First-principles data

film of P$\bar{4}$m2 Si$_3$Ge(112) [diamond structure (110)] on P$\bar{4}$m2 HgCdTe$_2$(100) [zincblende (110)] by r2SCAN+rVV10 => work of separation 1.22 J/m², shortest distance across 2.42 Å, interface dipole 0.37 eV
film of P6$_3$/mmc AuSn(10$\bar{1}$0) on P$\bar{3}$m1 BaMg$_2$P$_2$(10$\bar{1}$1) by r2SCAN+rVV10 (remark: this method failed a lab check: work of separation) => work of separation 0.751 J/m²
film of I4/mmm Ba$_2$ZrS$_4$(001) on P6$_3$/mmc YCuO$_2$(10$\bar{1}$0) by r2SCAN+rVV10 => work of separation 0.587 J/m², shortest distance across 2.68 Å, interface dipole -0.653 eV
film of I4/m Ba$_2$CaWO$_6$(001) on P$\bar{4}$m2 AlInP$_2$(100) [zincblende (110)] by r2SCAN+rVV10 => work of separation 1.25 J/m², shortest distance across 1.78 Å, interface dipole -3.31 eV
film of P4/mbm V$_3$B$_2$(100) on Fm$\bar{3}$m SrO(100) by r2SCAN+rVV10 (remark: this method failed a lab check: work of separation) => work of separation 2.09 J/m²
film of R$\bar{3}$m B(11$\bar{2}$0) on F$\bar{4}$3m LiZnN(110) by r2SCAN+rVV10 => work of separation 3.35 J/m², shortest distance across 1.48 Å, interface dipole 1.12 eV
film of Pnma GeSe(001) on Fd$\bar{3}$m Si(110), coincidence cell 4 by r2SCAN+rVV10 => work of separation 1.10 J/m², shortest distance across 2.31 Å, interface dipole -0.269 eV
P-4m2 Ga2AsP(112) [zincblende (110)] on P63/mmc MoS2(0001) by r2SCAN+rVV10 => work of separation 0.26 J/m², shortest distance across 3.43 Å, interface dipole -0.12 eV
Pm-3m LaPd3(100) on F-43m CdSe(110), fit 2 by r2SCAN+rVV10 (remark: this method failed a lab check: work of separation) => work of separation 1.60 J/m²
Sb(0001) on a TaN(10$\bar{1}$1) (ε-TaN structure) substrate by r2SCAN+rVV10 => work of separation 1.15 J/m², work of adhesion (at most twice the metal's surface energy) 0.60 J/m², contact angle 0 degrees, spacing 2.00 Å
film of F$\bar{4}$3m AlAs(110) on Fm$\bar{3}$m HfO$_2$(110) by r2SCAN+rVV10 => work of separation 1.33 J/m², shortest distance across 1.73 Å, interface dipole 2.43 eV
Fm-3m TbN(100) on F-43m BP(110) by r2SCAN+rVV10 => work of separation 0.65 J/m², shortest distance across 2.95 Å, interface dipole -1.36 eV